Computed values

monoclinic C₃H₇N₉O (P2₁/c) by r²SCAN+rVV10 -> electron effective mass at 3° from the normal to the bc plane 4.1 m_0, electron effective mass me* at 3° from c 23 m_0
orthorhombic KAgZrSe₃ (Cmcm) by r²SCAN+rVV10 -> me*[100] 0.25 m_0, electron effective mass along [010] 6.0 m_0, electron mass parallel to the c-axis 29 m_0
K3Ti2NbO8 (P-3m1) by r2SCAN -> conduction-band effective mass parallel to the ab plane 1.2 m_0, electron mass parallel to the c-axis 3.7 m_0
C9H18N2O2 (P-1) by r²SCAN+rVV10 -> electron effective mass along a direction 17° from [110] 1.4 m_0, electron effective mass along a direction 14° from [1−10] 3.1 m_0